According to r2SCAN+rVV10, C₁₀H₁₃NO₅Rh in P1̄, no. 2 has a cell volume (Z = 2) of 527.4 Å³.
At the r2SCAN level, Mn₂Ni₂Zn in Imm2, no. 44 shows a conventional cell volume (10 atoms) of 126.3 Å³.
According to PBEsol, ScTaC₂ in R3̄m, no. 166 has a volume of the conventional unit cell (hexagonal axes, 12 atoms) of 137.6 Å³.
At the r2SCAN level, Cs₂Cm₂O₅ in P1̄, no. 2 shows a conventional cell volume (36 atoms) of 784.1 Å³.